{"formula": "Y₆SiTe₅", "sg": "C2/m, #12", "xc": "r2SCAN+rVV10", "volume-specific absorption cross-section σ_abs/V of a small sphere in H₂O (400–700 nm) [μm²/μm³]": 13, "volume-specific absorption cross-section σ_abs/V of a small sphere in H₂O (700–1350 nm) [μm²/μm³]": 17}
{"formula": "Ti₄Ru₅Al", "sg": "P4/mmm, #123", "xc": "PET-OMat-S (machine-learned potential)", "cell volume per atom [Å³ per atom]": 14.4}
{"formula": "Hf₄CO", "sg": "P2₁/c, #14", "xc": "DFT (r2SCAN)", "principal component of the electric field gradient at the carbon site [×10²¹ V/m²]": 0.67, "asymmetry parameter of the electric field gradient at C": 0.49, "principal component of the electric field gradient at the oxygen site [×10²¹ V/m²]": 0.48, "asymmetry parameter of the electric field gradient at O": 0.77, "O quadrupolar coupling magnitude [MHz]": 0.296, "highest ν_NQR(O) [MHz]": 0.081}
{"formula": "ScPd₂Ga₄", "sg": "R3̄m, #166", "case": "-1% strain applied along the [112̄0] axis", "xc": "PET-OMAD-S (machine-learned potential)", "strain energy per atom [meV atom⁻¹]": 0.531, "uniaxial stress (+ tensile, − compressive) [GPa]": -0.969}
{"formula": "BiFeB2O6", "sg": "R-3", "xc": "DFT (r2SCAN)", "remark": "not the ground state", "hole effective mass (harmonic mean over directions) [m_0]": 1.199, "largest single-site spin moment (m_max) [μ_B]": 4.120}
{"formula": "TlHP₂O₇", "sg": "P2₁/c, #14", "xc": "r2SCAN shifted to the HSE06 gap", "direct-transition absorption onset at α = 1 × 10⁴ cm⁻¹ [eV]": 4.26, "theoretical absorption threshold measured from the band-gap energy [eV]": 0.46, "direct-transition absorption onset at α = 10 × 10⁴ cm⁻¹ [eV]": 4.86, "optical absorption coefficient for vertical transitions at a wavelength of 589 nm [per μm]": 0.00, "maximum theoretical PV efficiency for a 0.5-micrometer-thick absorber (direct absorption only) [%]": 0.0}
{"formula": "SrCo₂Ga₂", "sg": "I4/mmm, #139", "xc": "DFT (r2SCAN)", "ρλ along the worst axis [×10⁻¹⁶ Ω m²]": 312}
{"formula": "Sc₂In₃PuTe₆", "sg": "C2/m, #12", "xc": "r2SCAN+rVV10", "hole mass 4° off the ab-plane normal [m_0]": 0.71, "hole effective mass at 4 degrees from the crystallographic a direction [m_0]": 1.4, "hole effective mass along the b axis [m_0]": 1.5}
{"formula": "Ti₂VIr", "sg": "Fm3̄m, #225", "xc": "DFT (r2SCAN)", "cell volume per atom [Å³ per atom]": 15.0}
{"formula": "BiInTe3", "sg": "P21/m", "xc": "r2SCAN+rVV10", "first-neighbor distance r(In–Te) [Å]": 2.71, "first-neighbor distance r(Bi–Te) [Å]": 3.06}
{"formula": "AlB2-type MoB₂", "xc": "DFT (r2SCAN)", "ε″ (interband, 3 eV)": 9.9, "ε″ (interband, 5 eV)": 6.7}
{"formula": "Mg₁₀FeO₁₁", "sg": "P1̄, #2", "xc": "r2SCAN+U", "shear modulus [GPa]": 126, "Young's modulus [GPa]": 302, "Poisson's coefficient ν": 0.20, "ρ_calc [g/cm³]": 3.82, "bulk modulus −V(∂P/∂V) [GPa]": 168, "universal anisotropy factor A_U": 0.11}
{"formula": "BaMgAsF", "sg": "P4/nmm, #129", "xc": "DFT (r2SCAN)", "remark": "without LO-TO splitting", "ω_max(Γ) [cm-1]": 321}
{"formula": "Cs3ZnF5", "sg": "I4/mcm", "xc": "DFT (r2SCAN)", "basal-plane hole effective mass [m_0]": 2.0}
{"formula": "VZnGa₂", "sg": "I4̄m2, #119", "xc": "DFT (r2SCAN)", "cell volume per atom [Å³ per atom]": 14.4}
{"formula": "Cu2MgSiS4", "sg": "Pc", "xc": "hybrid DFT (HSE06)", "remark": "without LO-TO splitting", "ω_max(Γ) [cm-1]": 530}